First-principles data

DFT-PBE run on tetragonal LiYO2 (I4_1/amd) finished: magnetic moment = 0.0 μ_B/atom
vdW-DF run on ordered Sc0.5In0.5N (P4/nmm) (remark: doubtful) finished: reciprocal of the direction-averaged inverse hole effective mass = 0.526 m_0
PET-MAD-S 1.6 (machine-learned potential) run on AlBPSb (P3m1) finished: atomic volume = 20 Å3/atom
DFT-r2SCAN run on TiAl (P-6m2), superlattice with a 3 + 3 repeat finished: product of resistivity and electron mean free path along the c direction = 16.50 10⁻¹⁶ Ω m²